{"compound": "orthorhombic MnCoRuSn", "space_group": "Pmmm, No. 47", "method": "AM05", "remark": "another spin order may be lower", "total spin moment per formula unit [μB]": 4.06}
{"compound": "orthorhombic Ba2AgGe2", "space_group": "Cmcm, No. 63", "method": "GGA-PBE", "total magnetic moment per formula unit [μB]": 0.00}